Computed values

potassium lithium chromium hydride KLi<sub>2</sub>CrH<sub>6</sub> (Pnnm, no. 58) by r²SCAN -> magnetic moment 0.00 μB per formula unit
yttrium molybdenum beryllium sulfide Y<sub>2</sub>MoBe<sub>4</sub>S (R-3m, no. 166) by r²SCAN (remark: the magnetic order is undecided) -> magnetic moment 0.26 μB per formula unit
CrCo<sub>5</sub> intermetallic (Cmmm, no. 65) by r²SCAN (remark: another spin order may be lower) -> magnetic moment 8.91 μB per formula unit
Th<sub>3</sub>As<sub>5</sub>S (C2/m, no. 12) by r²SCAN -> magnetic moment 0.00 μB per formula unit
Hf<sub>3</sub>C<sub>2</sub>S (P6<sub>3</sub>/mmc, no. 194) by r²SCAN -> magnetic moment 0.00 μB per formula unit
PtZnSn intermetallic (F-43m, no. 216) by r²SCAN -> magnetic moment 0.00 μB per formula unit
potassium nickel vanadium fluoride K<sub>2</sub>NiVF<sub>8</sub> (P2/c, no. 13) by PBE+U (remark: another spin order may be lower) -> magnetic moment 3.0 μB per formula unit
Ti<sub>15</sub>TeO<sub>32</sub> (Fmm2, no. 42) by r2SCANh -> magnetic moment 0.00 μB per formula unit
K3Ag5F16 (P422) by r²SCAN -> magnetic moment 0.00 μB per formula unit
Li<sub>4</sub>Hg<sub>16</sub>Cd<sub>13</sub>Mn<sub>2</sub>Se<sub>32</sub> (Cmm2, no. 35) by r2SCAN+rVV10 -> magnetic moment 0.00 μB per formula unit
Ru<sub>3</sub>Ag<sub>2</sub>Ni<sub>7</sub> intermetallic (P3m1, no. 156) by PBEsol (remark: another spin order may be lower) -> magnetic moment 2.26 μB per formula unit
rubidium nickel antimonide Rb<sub>3</sub>NiSb<sub>4</sub> (Cmcm, no. 63) by PBE -> magnetic moment 0.00 μB per formula unit
vanadium molybdenum fluoride VMoF<sub>6</sub> (R-3, no. 148) by HSE06 -> magnetic moment 5.00 μB per formula unit
AlIrCo4 (F-43m) by r²SCAN (remark: another spin order may be lower) -> magnetic moment 7.82 μB per formula unit
niobium gallium carbide MAX phase by r²SCAN -> magnetic moment 0.00 μB per formula unit
Co<sub>2</sub>Pt<sub>7</sub> intermetallic (P-31m, no. 162) by LDA+SOC -> magnetic moment 5.54 μB per formula unit
Nb<sub>7</sub>Cu<sub>3</sub>Pb<sub>4</sub> intermetallic (Immm, no. 71) by r2SCAN+U -> magnetic moment 0.00 μB per formula unit
yttrium sulfide Y<sub>6</sub>S<sub>11</sub> (P2/c, no. 13) by r2SCAN+rVV10 -> magnetic moment 0.00 μB per formula unit
MgZn<sub>2</sub>In<sub>4</sub>Al<sub>3</sub>SnSbN<sub>12</sub> (P1, no. 1) by r2SCAN+rVV10 -> magnetic moment 0.00 μB per formula unit
CaYTe2 (P63/mmc) by r2SCAN+rVV10 (remark: the magnetic order is undecided) -> magnetic moment 0.00 μB per formula unit
CaMg<sub>9</sub>Si<sub>10</sub>As<sub>20</sub> (C2, no. 5) by r²SCAN -> magnetic moment 0.00 μB per formula unit
MnFeInGa intermetallic (Pmmm, no. 47) by HSE06 (remark: another spin order may be lower) -> magnetic moment 6.69 μB per formula unit
CrGe<sub>8</sub>As<sub>7</sub>Te<sub>20</sub> (Cm, no. 8) by r2SCAN+rVV10 (remark: the magnetic order is undecided) -> magnetic moment 3.00 μB per formula unit
calcium iron oxide Ca<sub>3</sub>FeO (Pm-3m, no. 221) by r2SCAN-L (remark: another spin order may be lower) -> magnetic moment 2.07 μB per formula unit